First-principles data

## Ga10AgLa2 (#12)
r2SCAN+D3(BJ)+SOC results
average DOS within approximately ±0.4 eV of the Fermi level: 0.271 states/eV per atom